First-principles data

With PBE+U, we obtain for CrBa2O3F [P4/nmm] a unit cell volume of 225.4 Å³ and a number of formula units Z of 2.

With HSE06, we obtain for the magnesium osmium oxide MgOs2O6 [Pnn2] a unit cell volume (18 atoms) of 206.5 Å³.

Calculations on AlCsAs2S5 [C222_1] with r2SCAN+rVV10 yield a cell volume of 1087 Å³ and a number of formula units Z of 4.

Calculations on AlSrGeCl [P3m1] with HSE06 yield a unit-cell volume (4 atoms) of 107.0 Å³.

With r2SCAN, we obtain for the Co-Ni-Al compound Co2NiAl [R3m] (remark: doubtful) a unit-cell volume (hexagonal axes, 24 atoms) of 274.9 Å³.

Calculations on the lanthanum cobalt germanide LaCo2Ge2 [I4/mmm] with PBE yield a unit cell volume (10 atoms) of 173.5 Å³.

With r2SCAN+rVV10, we obtain for the nickel cobalt vanadium telluride Ni3CoV4Te8 [Pm] a conventional cell volume of 352.3 Å³ and a number of atoms in the cell of 16.

Calculations on the yttrium boride Y5B2 [Cmmm] with r2SCAN yield a conventional cell volume (14 atoms) of 343.7 Å³.

Calculations on In2CdSiAs4 [I-42m] with PBEsol yield a unit cell volume of 415.0 Å³ and a number of formula units Z of 2.

Calculations on CSe2 [P42/mnm] with rVV10 yield a conventional cell volume (6 atoms) of 176.4 Å³.

Calculations on CaCN2 [R-3m] with PBE yield a unit cell volume (hexagonal axes, 12 atoms) of 178.3 Å³.

With PET-OMAD-S (machine-learned potential), we obtain for the potassium lithium antimonide KLi2Sb [Fm-3m] a unit cell volume (Z = 4) of 359.3 Å³.